First-principles data

At the r2SCAN meta-GGA level, K3Nb3Si2O13 (P-62c) shows a gap slope with pressure of 26.3 meV/GPa, a calculated gap slope with log volume of -3.49 eV, a calculated least direct gap slope with log volume of -3.49 eV and a hydrostatic bulk modulus of 133 GPa.
At the r2SCAN+rVV10 level, La6BiSe5 (C2/m) shows a plasma frequency of 3.38 eV, a rms Fermi velocity of 4.91 ×10⁵ m/s, a resistivity times mean free path of 22.1 ×10⁻¹⁶ Ω m², a lowest plasma frequency of 3.12 eV, a highest plasma frequency of 3.56 eV and a resistivity times mean free path along best axis of 20.6 ×10⁻¹⁶ Ω m².